compound  space group  case  functional  remark  result
MgZnTeSe  R3m, rhombohedral  -  r2SCAN+rVV10  -  cell volume per atom 27.3 Å3/atom
Ta₆Cr₃Fe₃C₂  Imm2, orthorhombic  -  r2SCAN meta-GGA  -  mean Bader basin volume V_Bader of Ta 14.3 Å³; mean Bader basin volume V_Bader of Cr 12.5 Å³; mean Bader basin volume V_Bader of Fe 13.7 Å³; mean Bader basin volume V_Bader of C 11.0 Å³
Zr₂Pd₃Cu₂  C2/m, monoclinic  -  r2SCAN meta-GGA  -  ρλ along the worst axis 27.3 ×10⁻¹⁶ Ω m²
Sr₂MgRhO₅  Cmc2₁, orthorhombic  -  r2SCAN shifted to the HSE06 gap  -  long-wavelength index of refraction 2.54; ε∞ 6.46; birefringence in the long-wavelength limit 0.895; 589 nm birefringence 2.204; optical absorption edge at 1 μm⁻¹ (direct transitions only) 1.63 eV; calculated absorption threshold measured from the band-gap energy 0.05 eV
Sc₁₀Ge₃As₃  P6̄2m, hexagonal  -  r2SCAN meta-GGA  -  density of electronic states at εF 0.63 per eV per atom
Sn₃NO₄F₃  R3, rhombohedral  -  r2SCAN+rVV10  -  hole effective mass (harmonic mean over directions) 5.146 mₑ
Sr₂Ca₃Pt₂  C2/m, monoclinic  -  r2SCAN meta-GGA  -  ρλ along the worst axis 49.9 ×10⁻¹⁶ Ω m²
HgCd₂O₃  R3̄m, rhombohedral  indium substitutional on cadmium (InCd)  r2SCAN with HSE06 band edges  further charges may be stable; Its formation energy is below zero at every Fermi level, so either the crystal takes up this defect in bulk, or a competing phase that would limit it isn't listed  (+/0) thermodynamic transition level above the valence band edge 1.30 eV; donor ionization energy (+/0) 0.02 eV
K₄GeO₃(NH₂)₂  P2₁/c, monoclinic  -  r2SCAN meta-GGA  -  energy above hull (E_hull) 1 meV/atom; energy of cohesion 3.57 eV per atom; ρ_calc 2.51 g/cm^3
Ti2CTe  R3m  -  r2SCAN meta-GGA  -  imaginary part of the interband dielectric function at 3 eV 12; imaginary part of the interband dielectric function at 5 eV 13
La4AgAu3  Pm  -  r2SCAN meta-GGA  -  density of states at the Fermi level with spin-orbit coupling 0.67 per eV per atom
MgHg₃Se₂Te₂  Cmm2, orthorhombic  using the MgCd₃Se₂Te₂ cell parameters  r2SCAN meta-GGA  doubtful: the gap is so narrow that the bands may be inverted  hole effective mass (harmonic mean over directions) 0.113 mₑ
BaSnO₃ (110) (Pm3̄m)/CdSe (110) (F4̄3m) stack, lattice match 2  -  -  r2SCAN+rVV10  -  work of separation 1.18 J m⁻²; shortest interfacial contact distance 2.41 Å; potential step due to the interface dipole -0.696 eV
LiCu4In  F-43m  -  PET-OMat-S (machine-learned potential)  -  B0 86 GPa
InSb₂S₄Cl  C2/m, monoclinic  -  HSE06 hybrid DFT  -  calculated band gap 1.88 eV
Ca₂PbSnTe₄  P4/mmm, tetragonal  -  r2SCAN+rVV10  -  ⟨q_Bader⟩(Ca) 1.48 e; ⟨q_Bader⟩(Pb) 0.75 e; ⟨q_Bader⟩(Sn) 0.72 e; ⟨q_Bader⟩(Te) -1.11 e
BiAl₂S₄  P4/nnc, tetragonal  -  r2SCAN meta-GGA  -  Bi 6s electron count per atom (filled states) 1.9; band center ε_6s − E_VBM of occupied Bi states -9.50 eV; Bi 6p electron count per atom (filled states) 2.4; Al 3p electron count per atom (filled states) 1.6; S 3p electron count per atom (filled states) 4.7; band center ε_3p − E_VBM of occupied S states -2.21 eV
potassium tellurite  P3̄, trigonal  neodymium substitutional on tellurium (NdTe), growth conditions most conducive to defect formation  r2SCAN with HSE06 band edges  further charges may be stable  formation energy at the VBM for charge state 0 2.56 eV; formation energy at the VBM for charge state -1 5.66 eV
bismuth scandate  R3c, rhombohedral  bismuth-on-scandium antisite (BiSc)  r2SCAN with HSE06 band edges  further charges may be stable  ZPL energy for electron capture by the +2 charge state 2.53 eV; relaxation energy for electron capture in charge state +2 1.24 eV; mean energy of the phonons coupled to electron capture by a center of charge +2 73 meV; lower bound on the HR factor for electron capture at charge +2 16.9; classical NMP barrier (e⁻ capture, initial charge state +2) 0.34 eV; luminescence peak if a centre of charge +2 captures an electron radiatively 1.29 eV
FePt6Zn  P4/mmm  -  r2SCAN meta-GGA  -  11 component of the elastic stiffness tensor in Voigt notation 320 GPa; 12 component of the elastic stiffness tensor in Voigt notation 198 GPa; 13 component of the elastic stiffness tensor in Voigt notation 204 GPa; 33 component of the elastic stiffness tensor in Voigt notation 320 GPa; 44 component of the elastic stiffness tensor in Voigt notation 105 GPa; 66 component of the elastic stiffness tensor in Voigt notation 105 GPa
C₁₂H₂₂N₂O₂S₂  P1̄, triclinic  -  HSE06 hybrid DFT  -  calculated band gap 5.40 eV
Ba₃Ge₆O₉N₄  P3, trigonal  -  r2SCAN meta-GGA  -  mean Ba on-site force constant 78 N/m; mean Ge on-site force constant 545 N/m; mean O on-site force constant 232 N/m; mean N on-site force constant 374 N/m
BaMgO₂  P4/nmm, tetragonal  lanthanum substitutional on barium (LaBa)  DD-RSH-CAM  -  (+/0) thermodynamic transition level above the valence band edge 5.65 eV; donor ionization energy (+/0) 0.02 eV
MgCu₄P₂  R3̄m, rhombohedral  -  r2SCAN meta-GGA  -  current spin polarisation (positive for majority spin) 0.00 %; minimum directional plasma frequency 2.99 eV; ωp (maximum over directions) 3.18 eV; ρ0λ 31.4 10⁻¹⁶ Ω m²; resistivity times electron mean free path along the axis where the product is smallest 29.6 10⁻¹⁶ Ω m²; ρλ figure of merit along the least favorable axis 35.5 10⁻¹⁶ Ω m²